DFT results

compound, symmetry, system, theory, remark, result, observed
wurtzite boron arsenide, #186, -, HSE06 + SOC, -, Seebeck coefficient at zero doping and 900 K with 1/τ(E) ∝ DOS(E) 606 μV K⁻¹, -
Ga4PSb3, #8, -2.4% isotropic strain within the (001) plane, HSE06, -, volume per atom 25.8 Å³/atom, -
MgBeSn2As4, #82, -, r2SCAN and r2SCAN+rVV10, -, n_o 3.312; index of refraction for c-polarized light 3.306, -
K2S5, P212121, -, r2SCAN+rVV10, -, bulk modulus divided by modulus of rigidity 1.94; longitudinal sound velocity 3.71 km/s; S-wave velocity V_S 2.05 km/s; v_m 2.28 km/s; Debye characteristic temperature 231 K; glass limit of κ_lat 0.50 W/(m·K), -
SrLa3As3, #161, non-spin-polarized, r²SCAN, -, density 6.04 g cm⁻³; cohesive energy 4.67 eV per atom; DOS at the Fermi level 0.854 per eV per atom, -
Na2ZnGe2Se6, #140, using the r2SCAN-rVV10 relaxed structure, HSE06 with spin-orbit coupling, -, calculated VBM–CBM gap 2.20 eV, Na2ZnGe2Se6 (tetragonal): band gap = 2.36 eV
MoFeSn, #216, -, HSE06, -, calculated VBM–CBM gap 0.57 eV, -
Zr4AlPN2, #187, -, r²SCAN, -, ε_1 at 633 nm 4.2; absorptive part ε_2 of the complex permittivity for 633 nm light 21, -
La2CoZnTe, #123, -, r2SCAN+rVV10, -, net magnetization 0.00 Bohr magnetons per atom, -
Sn2TeSe6, #12, -, r2SCAN + SOC, "The undoped crystal's own electrons and holes change the coefficient by 10 μV/K or more up to 10¹⁹ per cm³ at 600 K and up to 10²⁰ at 900 K, and the second set's often at heavier doping and lower temperature too. Those values, of which some even have their sign reversed, hang on the gap, and on giving electrons and holes the same relaxation time. r2SCAN usually makes a gap too narrow. HSE06 gives these bands a gap of 0.58 eV", Seebeck coefficient along the maximum-conductivity direction at zero doping and T = 300 K -339 μV K⁻¹; Seebeck coefficient along the maximum-conductivity direction at zero doping and T = 600 K -204 μV K⁻¹; Seebeck coefficient along the maximum-conductivity direction at zero doping and T = 900 K -149 μV K⁻¹; intrinsic thermopower along the second most conductive direction at room temperature 179 μV K⁻¹; intrinsic thermopower along the second most conductive direction at 600 K 69 μV K⁻¹; intrinsic thermopower along the second most conductive direction at 900 K 25 μV K⁻¹, -
Mg2Fe3Ge4, Fmmm, -, r²SCAN, -, volume per atom 15.7 Å³/atom, -
Ca3Cu3(AsO4)4, P21/c, -, r²SCAN, -, hull distance 7 meV/atom; cohesive energy 4.68 eV per atom; density 4.19 g cm⁻³, -